| compound | space group | case | method | remark | result |
|---|---|---|---|---|---|
| CuPd4O5 | Cccm | - | r2SCAN+U | - | crystal density 7.79 g/cc; energy above the lowest-energy combination of other phases 2 meV per atom; DOS at the Fermi level 0.07 per eV per atom |
| CaGa2S2Se2 | Cccm, orthorhombic | - | SevenNet-l3i5 (machine-learned potential) | - | Hill shear modulus 19.04 GPa; isotropic Young's modulus in the Voigt–Reuss–Hill (VRH) scheme 48.07 GPa; Poisson's ratio (Voigt–Reuss–Hill average) 0.263; longitudinal wave speed cL in a polycrystal 3.894 km s⁻¹; polycrystalline transverse sound velocity 2.209 km s⁻¹; elastic Debye temperature θD 252.1 K |
| Sc2RuCo | P4/mmm | - | LDA | - | min. optical phonon freq. at Γ (imag. as negative) 145.7 cm^-1 |
| In2SnSiO6 | P31m, trigonal | - | mBJ | - | hole eff. mass (directional harmonic avg.) 1.156 m_e |
| Nd2ZnMnO6 | C2/m, monoclinic | - | r2SCAN+U | - | M_tot (excl. 4f) 0.00 μB per formula unit |
| NiMoO3 | R-3, rhombohedral | +2% equibiaxial strain in (0001), other strain components zero | PET-OMat-S (machine-learned potential) | doubtful: it relaxed to a cell whose proportions differ from the given one's by over 8%; without LO-TO splitting | highest phonon wavenumber at q = 0 (without LO–TO splitting) 595 cm^-1 |
| CoCrV4O12 | P1, triclinic | - | r2SCAN+U | - | shear modulus 33.5 GPa; Young's modulus (Y) 87.2 GPa; Poisson ratio 0.30; crystal density 3.56 g/cc; bulk modulus 72.0 GPa; A^U 0.46 |
| BeCN2 | I-42d, tetragonal | Li in an interstitial position (Li(i)) | r2SCAN with HSE06 band edges | - | unpaired electron count at charge +1 0.00; unpaired electron count at charge 0 1 |
| γ-SnF2 | P41212 | - | r2SCAN | - | m* of holes parallel to the (001) plane 1.6 m_e; effective hole mass along the crystallographic c axis 1.4 m_e |
| MgPtAl4 | Cmcm, orthorhombic | - | r2SCAN | - | Pt 5d orbital occupancy per atom 9.1; centroid of the occupied Pt 5d PDOS (EF = 0) -4.74 eV; Al 3p orbital occupancy per atom 2.3; centroid of the occupied Al 3p PDOS (EF = 0) -3.79 eV |
| Mg5SeS4 | I4/mmm, tetragonal | - | r2SCAN | - | electron effective mass in the ab plane 0.36 m_e; effective mass of electrons along the crystallographic c axis 0.37 m_e |
| Sr2ZnMoO6 | I4/m | N on O's site, site 4e at 0 0 0.26 | HSE06 | - | E(2+/3+) - E_VBM 1.30 eV; E_CBM - E(2+/3+) 2.34 eV |
| VRh4Pt2 | C2/m, monoclinic | - | r2SCAN | - | spectral reflectance R(λ) at 450 nm 75 %; spectral reflectance R(λ) at 550 nm 76 %; spectral reflectance R(λ) at 633 nm 78 %; spectral reflectance R(λ) at 650 nm 78 % |
| Sr2SnTe2S2 | P2_1/m, monoclinic | - | r2SCAN + spin-orbit coupling | The undoped crystal's own electrons and holes change the coefficient by 10 μV/K or more up to 10¹⁸ per cm³ at 600 K and up to 10¹⁹ at 900 K, and the second set's often at heavier doping and lower temperature too. Those values, of which some even have their sign reversed, hang on the gap, and on giving electrons and holes the same relaxation time. r2SCAN usually makes a gap too narrow. HSE06 gives these bands a gap of 0.87 eV | Seebeck coefficient along the most conductive principal axis at 300 K without doping -820 μV/K; Seebeck coefficient along the most conductive principal axis at 600 K without doping -517 μV/K; Seebeck coefficient along the most conductive principal axis at 900 K without doping -415 μV/K; intrinsic thermopower along the second most conductive direction at 300 K 694 μV/K; intrinsic thermopower along the second most conductive direction at 600 K 384 μV/K; intrinsic thermopower along the second most conductive direction at 900 K 281 μV/K |
| BaCu2Ga2 | I4/mmm, tetragonal | - | r2SCAN | - | crystal density 6.21 g/cc; energy above the lowest-energy combination of other phases 75 meV per atom; E_coh per atom 3.37 eV per atom; DOS at the Fermi level 0.41 per eV per atom |
| K8As2Te | Immm, orthorhombic | - | r2SCAN+rVV10 | - | Bader partial charge averaged over K sites 0.71 e; Bader partial charge averaged over As sites -2.07 e; Bader partial charge averaged over Te sites -1.57 e |